Computed values

[MACE-MPA-0 (machine-learned potential)] TaIr2Au (space group Immm): highest zone-centre vibration of the computed cell = 153.5 cm⁻¹
[DFT-r2SCAN] La8Se3O (space group Cm): volume = 32.9 Å³ per atom